DFT results

C4 Sc1 Ta1 Ti2 in I4/mmm was studied in DFT-r2SCAN, where its n(Sc 3d) per atom summed over filled states equals 1.9, its n(Ti 3d) per atom summed over filled states equals 2.7, its n(Ta 5d) per atom summed over filled states equals 3.6, its n(C 2p) per atom summed over filled states equals 3.3 and its band center ε_2p − E_F of occupied C states equals -2.95 eV. Within r2SCAN+rVV10, Pt2 Se3 Ta1 in P2_1/m is found to have a n(Pt 5d) per atom summed over filled states of 8.8, a band center ε_5d − E_F of occupied Pt states of -3.56 eV, a n(Ta 5d) per atom summed over filled states of 3.9, a band center ε_5d − E_F of occupied Ta states of -3.48 eV, a n(Se 4p) per atom summed over filled states of 4.3 and a band center ε_4p − E_F of occupied Se states of -3.77 eV. Within DFT-r2SCAN, F5 Na1 O1 Rb2 Ti1 in I4mm is found to have a n(F 2p) per atom summed over filled states of 5.7 and an occupied F 2p band center relative to the valence band maximum of -2.41 eV. Within r2SCAN+rVV10, LiAl2(OH)6Cl layered double hydroxide is found to have a n(Cl 3p) per atom summed over filled states of 5.6 and an occupied Cl 3p band center relative to the valence band maximum of -0.25 eV. Within DFT-r2SCAN, Sr2ZnSi2O7 in P-421m is found to have a n(Zn 3d) per atom summed over filled states of 9.9, an occupied Zn 3d band center relative to the valence band maximum of -3.68 eV, a n(Si 3p) per atom summed over filled states of 0.9, an occupied Si 3p band center relative to the valence band maximum of -3.94 eV, a n(O 2p) per atom summed over filled states of 5.3 and an occupied O 2p band center relative to the valence band maximum of -2.41 eV. Within DFT-r2SCAN, Hf2BiAs in R3m is found to have a n(Hf 5d) per atom summed over filled states of 3.2, a band center ε_5d − E_F of occupied Hf states of -3.02 eV, a n(Bi 6s) per atom summed over filled states of 1.6, a band center ε_6s − E_F of occupied Bi states of -11.62 eV, a n(Bi 6p) per atom summed over filled states of 3.6 and a band center ε_6p − E_F of occupied Bi states of -3.23 eV. Within DFT-r2SCAN, Al1 Ga2 Ti3 in Cmmm is found to have a n(Ti 3d) per atom summed over filled states of 3.0, a band center ε_3d − E_F of occupied Ti states of -1.45 eV, a n(Ga 4s) per atom summed over filled states of 1.1, a band center ε_4s − E_F of occupied Ga states of -6.98 eV, a n(Ga 4p) per atom summed over filled states of 2.5 and a band center ε_4p − E_F of occupied Ga states of -3.14 eV. Au1 Rb1 Sc1 Te3 in P2_1/m was studied in r2SCAN+rVV10, where its n(Te 5s) per atom summed over filled states equals 1.8, its band center ε_5s − E_F of occupied Te states equals -10.69 eV, its n(Te 5p) per atom summed over filled states equals 4.6 and its band center ε_5p − E_F of occupied Te states equals -2.04 eV. Within DFT-r2SCAN, Ca2 La1 O6 Sb1 in R-3 is found to have a n(La 5d) per atom summed over filled states of 1.2, an occupied La 5d band center relative to the valence band maximum of -2.13 eV, a n(La 4f) per atom summed over filled states of 0.3, an occupied La 4f band center relative to the valence band maximum of -1.07 eV, a n(Sb 5s) per atom summed over filled states of 0.7 and an occupied Sb 5s band center relative to the valence band maximum of -6.86 eV. N1 Nb1 O1 in C2/m was studied in DFT-r2SCAN, where its n(Nb 4d) per atom summed over filled states equals 2.6, its occupied Nb 4d band center relative to the valence band maximum equals -4.09 eV, its n(O 2p) per atom summed over filled states equals 4.8, its occupied O 2p band center relative to the valence band maximum equals -3.55 eV, its n(N 2p) per atom summed over filled states equals 4.1 and its occupied N 2p band center relative to the valence band maximum equals -2.52 eV. Al20 Pr1 Ti2 in Fd-3m was studied in DFT-r2SCAN, where its n(Pr 5d) per atom summed over filled states equals 2.7, its band center ε_5d − E_F of occupied Pr states equals -3.12 eV, its n(Ti 3d) per atom summed over filled states equals 3.4, its band center ε_3d − E_F of occupied Ti states equals -2.05 eV, its n(Al 3p) per atom summed over filled states equals 2.1 and its band center ε_3p − E_F of occupied Al states equals -4.05 eV. Within DFT-r2SCAN, Ga2 Hf2 Rh1 in C2/m is found to have a n(Hf 5d) per atom summed over filled states of 2.9, a band center ε_5d − E_F of occupied Hf states of -2.26 eV, a n(Rh 4d) per atom summed over filled states of 8.3, a band center ε_4d − E_F of occupied Rh states of -3.05 eV, a n(Ga 4s) per atom summed over filled states of 1.1 and a band center ε_4s − E_F of occupied Ga states of -7.07 eV. Within DFT-r2SCAN, Fe2 Hf1 Sc1 in Fm-3m is found to have a n(Sc 3d) per atom summed over filled states of 2.0, a band center ε_3d − E_F of occupied Sc states of -1.78 eV, a n(Hf 5d) per atom summed over filled states of 3.3, a band center ε_5d − E_F of occupied Hf states of -1.90 eV, a n(Fe 3d) per atom summed over filled states of 6.9 and a band center ε_3d − E_F of occupied Fe states of -1.76 eV. Within DFT-r2SCAN, As1 C4 Zr6 in Cmcm is found to have a n(Zr 4d) per atom summed over filled states of 2.9, a n(C 2p) per atom summed over filled states of 3.3, a band center ε_2p − E_F of occupied C states of -3.05 eV, a n(As 4s) per atom summed over filled states of 1.5, a band center ε_4s − E_F of occupied As states of -11.85 eV and a n(As 4p) per atom summed over filled states of 3.8. C26H39Cl2DyN2O4 in C2 was studied in r2SCAN+rVV10, where its n(C 2p) per atom summed over filled states equals 2.9, its occupied C 2p band center relative to the valence band maximum equals -5.05 eV, its n(O 2p) per atom summed over filled states equals 4.3, its occupied O 2p band center relative to the valence band maximum equals -4.96 eV, its n(Cl 3p) per atom summed over filled states equals 5.6 and its occupied Cl 3p band center relative to the valence band maximum equals -1.53 eV. Within DFT-r2SCAN, Ca2 In1 Li1 O4 in P2/m is found to have a n(In 5s) per atom summed over filled states of 0.7, an occupied In 5s band center relative to the valence band maximum of -4.52 eV, a n(In 5p) per atom summed over filled states of 0.8, an occupied In 5p band center relative to the valence band maximum of -2.63 eV, a n(O 2p) per atom summed over filled states of 5.2 and an occupied O 2p band center relative to the valence band maximum of -1.40 eV. SmPtSn in P-62m was studied in DFT-r2SCAN, where its n(Sn 5p) per atom summed over filled states equals 2.8 and its band center ε_5p − E_F of occupied Sn states equals -3.20 eV. Ag1 Cd2 Co1 F8 in Cmmm was studied in r2SCAN+U, where its n(Ag 4d) per atom summed over filled states equals 9.5, its band center ε_4d − E_F of occupied Ag states equals -2.29 eV, its n(Cd 4d) per atom summed over filled states equals 9.9, its band center ε_4d − E_F of occupied Cd states equals -6.68 eV, its n(Co 3d) per atom summed over filled states equals 6.9 and its band center ε_3d − E_F of occupied Co states equals -3.55 eV. Al2 Br8 Cs1 Na1 in R-3 was studied in r2SCAN+rVV10, where its n(Cs 5p) per atom summed over filled states equals 6.0, its occupied Cs 5p band center relative to the valence band maximum equals -6.22 eV, its n(Al 3p) per atom summed over filled states equals 1.6, its n(Br 4p) per atom summed over filled states equals 5.5 and its occupied Br 4p band center relative to the valence band maximum equals -1.17 eV. TaMnRu2 in P4/mmm was studied in DFT-r2SCAN, where its n(Ta 5d) per atom summed over filled states equals 3.8, its band center ε_5d − E_F of occupied Ta states equals -3.49 eV, its n(Mn 3d) per atom summed over filled states equals 5.5, its band center ε_3d − E_F of occupied Mn states equals -3.02 eV, its n(Ru 4d) per atom summed over filled states equals 7.4 and its band center ε_4d − E_F of occupied Ru states equals -2.98 eV. Within DFT-r2SCAN, Cu1 Ta2 Zn3 in P6_3/mmc is found to have a n(Ta 5d) per atom summed over filled states of 4.5, a band center ε_5d − E_F of occupied Ta states of -1.58 eV, a n(Cu 3d) per atom summed over filled states of 9.7, a band center ε_3d − E_F of occupied Cu states of -3.30 eV, a n(Zn 3d) per atom summed over filled states of 9.9 and a band center ε_3d − E_F of occupied Zn states of -7.37 eV. Co1 Ge2 Mn2 Rh1 Ti2 in P-4m2 was studied in DFT-r2SCAN, where its n(Ti 3d) per atom summed over filled states equals 2.9, its occupied Ti 3d band center relative to the valence band maximum equals -2.69 eV, its n(Mn 3d) per atom summed over filled states equals 6.2, its occupied Mn 3d band center relative to the valence band maximum equals -1.52 eV, its n(Co 3d) per atom summed over filled states equals 8.0 and its occupied Co 3d band center relative to the valence band maximum equals -2.47 eV. Within r2SCAN+rVV10, As3 La6 Sb2 Se1 in C2/m is found to have a n(La 5d) per atom summed over filled states of 1.9, a n(La 4f) per atom summed over filled states of 0.2, a band center ε_4f − E_F of occupied La states of -1.91 eV, a n(Sb 5s) per atom summed over filled states of 1.5, a band center ε_5s − E_F of occupied Sb states of -8.87 eV and a n(Sb 5p) per atom summed over filled states of 3.7. Within DFT-r2SCAN, Cr1 Mn2 in P6_3/mmc is found to have a n(Cr 3d) per atom summed over filled states of 5.0, a band center ε_3d − E_F of occupied Cr states of -2.10 eV, a n(Mn 3d) per atom summed over filled states of 5.7 and a band center ε_3d − E_F of occupied Mn states of -3.26 eV. Within DFT-r2SCAN, Cs3Pb2MgF9 in P-3m1 is found to have a n(F 2p) per atom summed over filled states of 5.7 and an occupied F 2p band center relative to the valence band maximum of -2.69 eV. Within r2SCAN+rVV10, Cl5 Ga1 In1 Li1 in C2/c is found to have a n(Cl 3p) per atom summed over filled states of 5.5 and an occupied Cl 3p band center relative to the valence band maximum of -2.91 eV. Within DFT-r2SCAN, O9 S2 Sb2 in P4_12_12 is found to have a n(O 2p) per atom summed over filled states of 4.9 and an occupied O 2p band center relative to the valence band maximum of -3.17 eV. Within r2SCAN+rVV10, C2H4N2O2 in P2_1/c is found to have a n(N 2p) per atom summed over filled states of 2.9 and an occupied N 2p band center relative to the valence band maximum of -6.53 eV. Within r2SCAN+rVV10, C12H21BrO3 in P-1 is found to have a n(Br 4p) per atom summed over filled states of 5.2 and an occupied Br 4p band center relative to the valence band maximum of -1.02 eV. Within DFT-r2SCAN, AgAu8Zn6 in R-3 is found to have a n(Ag 4d) per atom summed over filled states of 9.9, a band center ε_4d − E_F of occupied Ag states of -4.98 eV, a n(Au 5d) per atom summed over filled states of 9.8, a band center ε_5d − E_F of occupied Au states of -4.65 eV, a n(Zn 3d) per atom summed over filled states of 10 and a band center ε_3d − E_F of occupied Zn states of -7.69 eV. Ag5 Al2 in Immm was studied in DFT-r2SCAN, where its n(Ag 4d) per atom summed over filled states equals 9.8, its band center ε_4d − E_F of occupied Ag states equals -5.32 eV, its n(Al 3p) per atom summed over filled states equals 2.5 and its band center ε_3p − E_F of occupied Al states equals -3.87 eV. Ag2AuSn in I-4m2 was studied in DFT-r2SCAN, where its n(Ag 4d) per atom summed over filled states equals 9.8, its band center ε_4d − E_F of occupied Ag states equals -5.11 eV, its n(Au 5d) per atom summed over filled states equals 9.7, its band center ε_5d − E_F of occupied Au states equals -4.83 eV, its n(Sn 5s) per atom summed over filled states equals 1.7 and its band center ε_5s − E_F of occupied Sn states equals -7.43 eV.